Computed values

CaCu in Cmcm by DFT-r2SCAN → volume of the unit cell 188.5 Å³, number of formula units Z 4
cubic chromium(III) nitride by PW91 (remark: not the ground state) → volume of the unit cell (Z = 4) 72.51 Å³
Cu2NiTcO4 in P-1 by r2SCAN+U → volume of the unit cell (Z = 2) 180.8 Å³
ZrWS4 in P2/m by rev-vdW-DF2 → volume of the unit cell 116.8 Å³, number of formula units Z 1
In2Ga5P3Bi4 in R3m by DFT-PBEsol → volume of the unit cell (hexagonal axes, Z = 3) 1177 Å³, volume per atom 28.03 Å³
Y3PdAg2 in P4/mmm by DFT-r2SCAN → volume of the unit cell 137.9 Å³, number of atoms in the cell 6
Ag3P in P63/mmc by SevenNet-l3i5 (machine-learned potential) → volume of the unit cell (8 atoms) 146.1 Å³, volume per atom 18.26 Å³
CaNi2As2 in P4/nmm by DFT-r2SCAN → volume of the unit cell (10 atoms) 161.8 Å³
ZrV3Co2 in Fmm2 by DFT-HSE06 → volume of the unit cell (Z = 4) 327.6 Å³
RbMgCuTe2 in I-4m2 by OFR2 → volume of the unit cell (Z = 2) 289.2 Å³, volume per atom 28.92 Å³
YNi3Cu2 in P6/mmm by r2SCAN+rVV10 → volume of the unit cell 80.96 Å³, number of formula units Z 1
In2Se3 (indium sesquiselenide) in Cm by r2SCAN+rVV10 → volume of the unit cell 1606 Å³, number of formula units Z 12
BaCu2HfSe4 in I222 by DFT-HSE06 → volume of the unit cell 440.1 Å³, number of formula units Z 2
LaSi2 (lanthanum disilicide) in P6/mmm by PET-OMat-S (machine-learned potential) → volume of the unit cell (Z = 1) 64.76 Å³
Ga4InAs5 in R3m by PET-OMAD-S (machine-learned potential) → volume of the unit cell (hexagonal axes) 714.6 Å³, number of formula units Z 3, volume per atom 23.82 Å³
NbWMo2S8 in Pmm2 by GFN1-xTB (tight binding) → volume of the unit cell 205.4 Å³, number of formula units Z 1
CdCl2 (cadmium dichloride) in R-3m by DFT (LDA) → volume of the unit cell (hexagonal axes, Z = 6) 397.4 Å³
La2IrPd in Amm2 by DFT-r2SCAN → volume of the unit cell 196.6 Å³, number of formula units Z 2
V2MoMn in F-43m by DFT-PBEsol → volume of the unit cell (16 atoms) 203.9 Å³, volume per atom 12.74 Å³
NbNiCu2 in P4mm by r2SCAN-L → volume of the unit cell 52.25 Å³, number of atoms in the cell 4
CaF2 (calcium difluoride) in Fm-3m by revPBE → volume of the unit cell (12 atoms) 174.4 Å³, volume per atom 14.53 Å³
HfTiNbN3 in P3m1 by DFT-PBEsol → volume of the unit cell (6 atoms) 62.39 Å³
Rb3Au7 in Cmmm by HSEsol → volume of the unit cell 541.0 Å³, number of atoms in the cell 20, volume per atom 27.05 Å³
ThFeH3 in Cmcm by DFT-PBEsol → volume of the unit cell 200.2 Å³, number of formula units Z 4